Computed values

When CoPt2Ni (space group #8) is calculated with DFT-PBEsol, the unit cell volume is 103.6 Å³ and the number of atoms in the cell is 8.